At the DFT (PBEsol) level, La4Au3Li (P4/mmm) shows a softest optical mode frequency at q = 0 (negative if unstable) of 28.24 1/cm.
According to rVV10, rhombohedral Bi2Se3 (R-3m) has a softest optical mode frequency at q = 0 (negative if unstable) of 39.59 1/cm.
At the PET-MAD-S 1.6 (machine-learned potential) level, Mg2Rh6C (Fm-3m) shows a softest optical mode frequency at q = 0 (negative if unstable) of 108.4 1/cm.
According to DFT (PBEsol), AlSiCN (P3m1) (+1.2% biaxial strain in the (0001) plane) has a softest optical mode frequency at q = 0 (negative if unstable) of 244.4 1/cm, a one-third of the trace of the high-frequency dielectric tensor of 5.874, an isotropically averaged refractive index n(λ → ∞) of 2.424 and an extraordinary minus ordinary refractive index of -0.008.